Computed values

1. ordered Mg0.5Cd0.5Se in P3m1, substitutional Li impurity at the Cd site: r2SCAN+rVV10 with HSE06 band edges no-phonon line energy for electron trapping by the defect in charge state 0 1.94 eV, reorganisation energy λ for electron capture by a centre of charge 0 0.58 eV, average vibrational quantum for electron capture by a centre of charge 0 28 meV, lower bound to the Huang-Rhys S factor for electron capture at a centre in charge state 0 20.6, classical energy barrier to non-radiative electron capture by the defect in charge state 0 0.80 eV, PL band maximum ħω_max for radiative capture of a CBM electron in charge state 0 1.36 eV
2. Sn in P63/mmc: r2SCAN real part of the dielectric constant at a wavelength of 633 nm -45, imaginary dielectric function ε2(633 nm) 27
3. ordered MgSe0.125S0.125Te0.75 in Pm, uniaxially strained by -2% along [010]: PBEsol volume 31 Å³/atom
4. NO2 in P-1, under 4.5 GPa: RS-DDH computed energy band gap 5.7 eV
5. C9H9Cl2NO in P-1: r2SCAN+rVV10 electric field gradient Vzz at O -14.8 ×10²¹ V/m², O-site field-gradient asymmetry parameter 0.20, O NQCC (absolute value) 9.17 MHz, highest O NQR frequency 2.73 MHz, electric field gradient Vzz at N -13.2 ×10²¹ V/m², N-site field-gradient asymmetry parameter 0.69
6. CrTlBr4 in C2/c: r2SCAN+U+rVV10 hole effective mass at 4° from the a axis 0.48 m0, mh* (4° from c*) 4.7 m0, hole mass along the b-axis 9.5 m0
7. UB2O6 in C2/c, p-type conduction: HSE06 with spin–orbit coupling thermopower S with 1e+18 carriers/cm³ at 300 K 687 μV K⁻¹, thermopower S with 1e+19 carriers/cm³ at 300 K 489 μV K⁻¹, thermopower S with 1e+20 carriers/cm³ at 300 K 294 μV K⁻¹, thermopower S with 1e+21 carriers/cm³ at 300 K 120 μV K⁻¹
8. hexagonal MnNiGe in P63/mmc, (0001) surface, ending in NiGe over Mn: r2SCAN work function φ 4.8 eV
9. K4Os2OCl10 in I4/mmm: r2SCAN shifted to the HSE06 gap with spin–orbit coupling refractive index in the long-wavelength limit 2.25, optical dielectric constant 5.07, static electronic birefringence 1.039, Δn at 589 nm 2.920, threshold energy for direct absorption of 1 per micrometer 1.46 eV, computed optical absorption onset relative to Eg 0.03 eV
10. Ca4MgGa in C2/c: r2SCAN mean Bader basin volume V_Bader of Ca 21.0 Å^3, mean Bader basin volume V_Bader of Mg 72.5 Å^3, mean Bader basin volume V_Bader of Ga 48.2 Å^3
11. melt-quenched amorphous GeAsSbTe (atomic ratio Ge:As:Sb:Te = 14:8:14:64): r2SCAN+rVV10 (remark: a learned potential made the glass) mass density ρm 5.59 g/cm3
12. Au2AgCuIn in R3m, (11-20) surface, 8.9 Å film: optPBE-vdW work function φ 4.5 eV
13. TiNb5Rh6 in Immm: r2SCAN hyperbolic bandwidth 0.00 eV, avg. Im ε_inter for λ from 800 to 2500 nm 61
14. melt-quenched amorphous Hf–Al–O–N (31.6 at.% Hf, 7.9 at.% Al, 31.5 at.% O and 29 at.% N): r2SCAN+rVV10 (remark: a learned potential made the glass) mass density ρm 9.01 g/cm3
15. AlZn2AgTe4 in I-42m, substitutional N impurity at the Te site: HSE06 (0/−1) thermodynamic transition level above the valence band edge 0.05 eV, (0/−1) thermodynamic transition level below the conduction band edge 2.03 eV
16. VPuCsCl6 in P312: r2SCAN+U+rVV10 distance to the convex hull 80 meV atom⁻¹, crystallographic density Dx 3.50 g/cm3